First-principles data

Compound	Space group	Functional	Result
AlGe2Si2As	P3m1	r2SCAN+rVV10	volume of the unit cell (Z = 2) 260.6 Å³
NbMo3Co3	P-6m2	PBEsol	volume of the unit cell 92.54 Å³; number of atoms in the cell 7
B19 TiPd	Pmma	rMS-RPBEl	volume of the unit cell (Z = 2) 62.11 Å³; volume per atom 15.53 Å³
ilmenite-type ZnGeO3	R-3	optPBE-vdW	volume of the unit cell (hexagonal axes) 311.4 Å³; number of atoms in the cell 30
Mn5Co6Si	Immm	r²SCAN	volume of the unit cell (24 atoms) 270.2 Å³
Sc2Al5Rh	I4/mmm	PBEsol	volume of the unit cell 260.8 Å³; number of formula units Z 2; volume per atom 16.30 Å³
Nb31Se4S4	C2/m	r²SCAN	volume of the unit cell (Z = 2) 1448 Å³
Ag2HgSiS4	I-42m	WC	volume of the unit cell (16 atoms) 349.3 Å³; volume per atom 21.83 Å³
Pb2CaB2Se6	C2/m	r²SCAN	volume of the unit cell (22 atoms) 595.5 Å³; volume per atom 27.07 Å³
SrCa2NP	P4/mmm	r²SCAN	volume of the unit cell 112.3 Å³; number of atoms in the cell 5; volume per atom 22.47 Å³
TiSiGe	Fdd2	LDA	volume of the unit cell (24 atoms) 343.9 Å³
tetragonal Fe2B	-	r²SCAN	volume of the unit cell 109.8 Å³; number of atoms in the cell 12
TaW4Ti3	Cmmm	r²SCAN	volume of the unit cell 262.6 Å³; number of formula units Z 2; volume per atom 16.41 Å³
RuRh	Pmma	LDA	volume of the unit cell (Z = 2) 52.88 Å³
NiRu	P4/mmm	LDA	volume of the unit cell 23.20 Å³; number of atoms in the cell 2
PdPtTe2	R3m	LDA	volume of the unit cell (hexagonal axes, Z = 3) 262.5 Å³